Computed values

ZrTa₂WOs₂ (P4/mmm, tetragonal) was studied in r2SCAN meta-GGA, where its net magnetic moment equals 0.00 μB per formula unit. Ag8Cd16Ga7AsS32 (Cm) was studied in r²SCANh, where its net magnetic moment equals 0.00 μB per formula unit. Within SCAN, MnFe₂Al (F-43m, cubic) (remark: not the ground state) is found to have a net magnetic moment of 8.04 μB per formula unit. Within r2SCAN meta-GGA, FeCoIn (P3m1, trigonal) (remark: another spin order may be lower) is found to have a net magnetic moment of 3.84 μB per formula unit. LuRh₇ (Fm-3m, cubic) was studied in r2SCAN meta-GGA, where its net magnetic moment equals 0.00 μB per formula unit. MgPt₃O₆ (Cmmm, orthorhombic) was studied in r²SCAN+U, where its net magnetic moment equals 0.00 μB per formula unit. τ-Nb₂Co₂₁B₆ was studied in r2SCAN meta-GGA, where its net magnetic moment equals 24.98 μB per formula unit. BaBeNH₃ (Pnma, orthorhombic) was studied in r2SCAN meta-GGA, where its net magnetic moment equals 0.00 μB per formula unit. Within r2SCAN meta-GGA, MoSiO₄ (C2/m, monoclinic) is found to have a net magnetic moment of 0.00 μB per formula unit. Within LAK, Mn₂FeHf₃Sb₆ (P-31m, trigonal) (remark: another spin order may be lower) is found to have a net magnetic moment of 11.82 μB per formula unit. Pm₄HgSe₃ (I4/mmm, tetragonal) was studied in r2SCAN meta-GGA (remark: 4f moments left out), where its net magnetic moment equals 0.00 μB per formula unit. Gd3YO6 (R-3) was studied in r2SCAN meta-GGA, where its net magnetic moment equals 0.00 μB per formula unit. Mg2ZrSn (Fm-3m) was studied in r2SCAN meta-GGA, where its net magnetic moment equals 1.86 μB per formula unit. Within DFT (PBEsol), Li₂V₂O₃Te₃ (R3, rhombohedral) (remark: another spin order may be lower) is found to have a net magnetic moment of 3.92 μB per formula unit. Within PBE+U, Mg₇Gd₁₃Co₄ (R3m, rhombohedral) (remark: another spin order may be lower) is found to have a net magnetic moment of 98.33 μB per formula unit. stillwellite-type barium borophosphate was studied in HSE06 hybrid DFT, where its net magnetic moment equals 0.00 μB per formula unit. EuRuAs (P4/nmm, tetragonal) was studied in rVV10+SOC (remark: another spin order may be lower), where its net magnetic moment equals 7.23 μB per formula unit. Within r2SCAN meta-GGA, MnCo₁₀Al₉ (I4/m, tetragonal) (remark: the magnetic order is undecided) is found to have a net magnetic moment of 0.00 μB per formula unit. Within r2SCAN meta-GGA, Pb₂CdF₆ (Immm, orthorhombic) is found to have a net magnetic moment of 0.00 μB per formula unit. Within MN15-L, L12 Fe3Ga (Pm-3m) is found to have a net magnetic moment of 7.82 μB per formula unit. Within HSE06 hybrid DFT, BaSr3Ti4O12 (Pmm2) is found to have a net magnetic moment of 0.00 μB per formula unit. Sc₂CBr₂ (R-3m, rhombohedral) was studied in r²SCAN+rVV10, where its net magnetic moment equals 0.00 μB per formula unit. Within r2SCAN meta-GGA, La₃Fe₂Sb₃O₁₄ (R-3m, rhombohedral) (remark: another spin order may be lower) is found to have a net magnetic moment of 8.00 μB per formula unit. Within revPBE, CoPtCu₂ (Pmmm, orthorhombic) (remark: another spin order may be lower) is found to have a net magnetic moment of 2.11 μB per formula unit.